1. monoclinic Sr2ZnTl2Sn (Cm): r²SCAN calculated band-gap energy 0.00 eV
2. tetragonal Ti2MoSi (P4/mmm): r²SCAN shear modulus of elasticity 91.9 GPa, Young's modulus E 235 GPa, ν 0.28, mass density 6.10 g/cc, K 176 GPa, universal anisotropy 0.56
3. monoclinic Y5BiS4 (C2/m): r²SCAN average volume per atom 23.1 Å³ per atom
4. Na2ZnRhF7 (Imma): r²SCAN average volume per atom 12.7 Å³ per atom